Computed values

When TlSe-type In0.5Ga0.5Te (biaxial ε∥ = +1%, (110) plane) is calculated with HSE06 hybrid DFT, the calculated minimum vertical band gap is 0.263 eV, the total energy per atom referenced to zero strain is 0.919 meV/atom and the ⟨σ∥⟩ (tension positive) is 0.532 GPa.

We ran r2SCAN meta-GGA on Ag2TlBiCl6 [R3] (+3% biaxial strain in the (0001) plane, other dimensions held) and found that its calculated minimum vertical band gap is 3.209 eV.

We ran WC on ScGa2N3 [Imm2, no. 44] and found that its calculated minimum vertical band gap is 2.555 eV.

When ordered Sc0.5Al0.25Ga0.25N [Pm, no. 6] (pressure: 20 GPa) is calculated with HSE06 hybrid DFT, the calculated minimum vertical band gap is 3.127 eV.